DFT results

Compound  Symmetry  Method  Result
CsAuI<sub>4</sub>O<sub>12</sub>  P-1  r2SCAN meta-GGA  nearest neighbours (I–O) 1.78 Å; nearest neighbours (Au–O) 1.99 Å; nearest neighbours (Cs–O) 3.06 Å
RbCaPuBr6  P-31c  r2SCAN+U  nearest neighbours (Pu–Br) 2.89 Å; nearest neighbours (Ca–Br) 2.90 Å; nearest neighbours (Rb–Br) 3.46 Å